| Compound | Space group | Case | Method | Remark | Result |
|---|---|---|---|---|---|
| KSrCoH6 | F-43m, No. 216 | Ca atom occupying a K lattice site, host decomposition products as atomic reservoirs | r2SCAN with HSE06 band edges | further charges may be stable | formation energy at the VBM for charge state +1 -3.77 eV |
| Mg4InSn | P4/mmm, No. 123 | - | PET-MAD-S 1.6 (machine-learned potential) | - | formation enthalpy -0.2 eV atom⁻¹ |
| K2Ca4Si8O21 | P-1, No. 2 | - | r²SCAN | - | net magnetization 0.0 μB per atom |
| α-SrGe(PO4)2 | - | calculated at 600 K | r²SCAN | - | median mean free path (MFP) of heat-conducting phonons 5.6 nm; median v_g of heat-carrying phonons 3.0 km s⁻¹; median lifetime of the phonons responsible for heat conduction 2.0 ps |
| OsSbTe | P21/c | Ru substituting for Os, 1 in 16 | r²SCAN | - | substitution energy -0.7 eV |
| Sc2ZrN2 | Immm, No. 71 | - | r²SCAN | - | elastic modulus c44 93.9 GPa; elastic modulus c55 103 GPa; elastic modulus c66 113 GPa |
| Tl5SbSe4 | C2/m | - | r2SCAN shifted to the HSE06 gap+SOC | - | long-wavelength limit of the optical refractive index n_∞ 4.30; clamped-ion dielectric permittivity ε(∞) 18.5; refractive index at 589 nm 4.75; double refraction at long wavelengths 0.061; birefringence at a wavelength of 589 nm 0.798; direct absorption edge (α = 1 μm⁻¹) 0.46 eV |
| MnNi4Pt5 | Pmmm, No. 47 | - | r²SCAN | - | V_zz(Mn) -1.54 ×10²¹ V/m²; Mn quadrupolar coupling magnitude 12.3 MHz; highest zero-field quadrupole resonance frequency of the Mn nuclei 3.67 MHz |
| LaScSn | I4/mmm, No. 139 | - | r²SCAN | - | average La Bader charge 1.26 e; average Sc Bader charge 0.98 e; average Sn Bader charge -2.24 e |
| FeAgSb6 | C2/m, No. 12 | - | r2SCAN+rVV10 | - | worst-axis ρ_0λ 47.8 ×10⁻¹⁶ Ω m²; transport spin polarization 43 % |
| LaYSc4 | Cmcm | - | r²SCAN | - | La 5d electron count per atom (filled states) 2.9; centre of gravity of the occupied La 5d states with respect to the Fermi energy -1.17 eV; La 4f electron count per atom (filled states) 0.1; centre of gravity of the occupied La 4f states with respect to the Fermi energy -0.42 eV; Y 4d electron count per atom (filled states) 2.3; centre of gravity of the occupied Y 4d states with respect to the Fermi energy -1.05 eV |
| Sr4Nb2O9 | P6_3/m, No. 176 | O interstitial, in the growth regime where the defect forms most readily | r2SCAN with HSE06 band edges | further charges may be stable | formation energy at the VBM for charge state 0 1.22 eV; formation energy at the VBM for charge state -1 3.62 eV; formation energy at the VBM for charge state -2 6.32 eV |
| W2Rh5Pt5 | C2/m, No. 12 | - | r²SCAN | - | average volume per atom 15 A^3/atom |
| ZrTaN | P4/nmm, No. 129 | (001)-oriented surface | r2SCAN+rVV10 | - | workfunction 3.0 eV |
| K2Ca2SbAs | P4mm, No. 99 | - | HSE06 | - | calculated lowest direct bandgap 2.244 eV |
| La3RuAg2 | Immm, No. 71 | - | r²SCAN | - | Re ε_r at 633 nm wavelength -5.2; ε_2 at 633 nm 19 |
| Sb4TeSe3Cl4 | P3m1, No. 156 | (0001) in-plane biaxial strain of -1.6% | rVV10 | - | directionally averaged hole effective mass (harmonic mean) 0.730 m₀; elastic strain energy 2.918 meV atom⁻¹; average in-plane normal stress (+ tensile, − compressive) -1.018 GPa |
| F-43m CdTe(110) on Pnma YScO3(001) | - | - | r2SCAN+rVV10 | - | work of separation per unit area 0.63 J/m²; shortest nearest-neighbor distance across the interface 2.22 Å; interface dipole barrier 0.62 eV |
| Pt3AlB | R-3c, No. 167 | - | r²SCAN | - | formation enthalpy -0.6 eV atom⁻¹ |
| LiBr(100) on BaS(100) | - | - | r2SCAN+rVV10 with HSE06 band edges | - | valence band offset of LiBr with respect to BaS -0.710 eV; conduction band offset of LiBr with respect to BaS 2.36 eV |
| ScCrS3 | R-3, No. 148 | - | r²SCAN | - | energy above the convex hull 61 meV atom⁻¹; cohesive energy 4.84 eV atom⁻¹; theoretical density 3.36 g/cm^3 |
| Cs2SiCl5Br | I4mm, No. 107 | - | PET-MAD-S 1.6 (machine-learned potential) | - | B_0 11 GPa |
| Ta2Co3NiSi4 | C222 | - | r²SCAN | - | B_0 227 GPa |
| Ca2Ge | Pnma | Li on Ca's site, site 4c at 0.15 0.25 0.58 | r2SCAN with HSE06 band edges | - | acceptor ionization energy (0/−) 0.01 eV; (0/−) CTL below the CBM 0.73 eV |